Computed values

Zn2Hg3CdS6 (P3m1) by GLLB-SC -> hole mass (harmonic mean over directions) 0.288 m_e
chalcopyrite CaGeN2 by r²SCAN with independent particles and HSE06's gap, at long wavelengths -> long-wave birefringence by independent particles 0.082, long-wave refractive index by independent particles 2.22
NaH2F3 (P-1) by r²SCAN+rVV10 -> density 2.21 g/cm³, energy above competing phases 32 meV/atom, cohesive energy 3.56 eV/atom
Pd2NaS3 (P-3m1) by r²SCAN+rVV10 -> density 4.64 g/cm³, cohesive energy 3.83 eV/atom
fluorite-type Ga2Pt by DFT-PBE -> formation energy -0.6 eV/atom
MgAs2O6 (P-31m) by DFT-r2SCAN -> electronic permittivity by r2SCAN 3.45
L12 Pt3Sn (Pm-3m) by DFT-PBEsol -> elastic constant C44 79.12 GPa, Poisson's ratio (Hill average) 0.364, longitudinal speed of sound in a polycrystal 4.219 km/s, transverse speed of sound in a polycrystal 1.952 km/s, elastic Debye temperature 259.4 K
Ga-doped Ge with a doping level of 10^18.1 cm⁻³ and a growth temperature of 575 °C by our DFT code (r²SCAN) -> log10 of the holes per cm³ 18.33, acceptor level 0.00847 eV, log10 of the solubility per cm³ 20.73, supersaturation -0.918 eV
perovskite yttrium chromite, +1.5% biaxial strain in the (001) plane by DFT-PBEsol (remark: not the ground state) -> longest distance from O to its first shell of neighbours 2.280 Å, strain normal to the (001) plane -1.479 %
FeThNaH5 (Imm2) by DFT-r2SCAN -> formation energy -0.4 eV/atom
SnS, doped with 10^19.6 cm⁻³ Na, grown at 500 °C with anion share 1 and 10^−4 bar of hydrogen, annealed at 350 °C by VASP (PBEsol with hybrid band edges) (remark: hydrogen from H2 or its compound with the anion, whichever gives it the lower chemical potential) -> log10 of the holes per cm³ 19.63, log10 of the compensating charge per cm³ 13.56, log10 of the solubility per cm³ 20.23, supersaturation -0.228 eV
Pd2RhHf (P4/mmm) by DFT-r2SCAN -> volume 16 Å³/atom